DFT results

In3GaNP2As in Pm by PET-OMAD-S (machine-learned potential) => volume of the conventional unit cell (Z = 1) 174.0 Å³
AgCd$_2$TlSe$_4$ in I-42m by PET-OMAD-S (machine-learned potential) => volume of the conventional unit cell (Z = 2) 452.1 Å³